Zr2Mo3Cr (R-3m)
functional: DFT (r2SCAN)
B0: 173 GPa

TiNbN2 (P63/mmc)
functional: DFT (r2SCAN)
theoretical density: 6.94 g/cm^3
E_coh per atom: 6.77 eV per atom
total DOS at the Fermi energy: 0.599 per eV per atom

TaScSi₂O₈ (I4̄m2)
functional: DFT (r2SCAN)
remark: signs depend on the cell's orientation
piezoelectric charge constant (d15): 4.2 pC/N
piezoelectric charge constant (d31): 0.9 pC/N

Rh₃HfMg₂ (P3̄m1)
functional: DFT (r2SCAN)
B0: 153 GPa

Ir₉RhCo₂ (P4/mmm)
functional: DFT (r2SCAN)
average Bader charge of Co: 0.63 e
average Bader charge of Rh: 0.18 e
average Bader charge of Ir: -0.16 e

KCeCuTe4 (P4/nmm)
functional: r²SCAN+rVV10
Ce local moment: 0.99 μB

elpasolite MoNaCs₂Cl₆
functional: r²SCAN+U+rVV10
molecular-field ordering temperature: 4.1 K
ΘCW: -12 K
energy span of the magnon dispersion: 1.4 meV
maximum magnon velocity: 1.1 km s⁻¹

Sn₂H₂Cl₄ (P2₁/c), P = 1.5 GPa
functional: DD-RSH-CAM
calculated direct gap Eg,dir: 5.425 eV

Ca3SnSe4 (P4/mmm), (110) surface, 14.7 Å film
functional: hybrid DFT (HSE06)
surface IP: 4.03 eV

Y₂₀.₈La₁₉.₂O₆₀ glass
functional: r²SCAN+rVV10
remark: a learned potential made the glass
density (d): 5.633 g/cm^3
elastic modulus (E): 91.579 GPa
mean cationic coordination number ⟨CN⟩: 6.090
average bond length: 2.360 angstrom
formation energy: -3.718 eV per atom

AlTlI₄ (P2₁/c)
functional: r²SCAN+rVV10
electron band mass: 1.20 m_e

Sr2Ti2O5 (Pbam)
functional: r²SCAN+U
44 component of the elastic stiffness tensor in Voigt notation: 76.1 GPa
55 component of the elastic stiffness tensor in Voigt notation: 80.8 GPa
66 component of the elastic stiffness tensor in Voigt notation: 61.3 GPa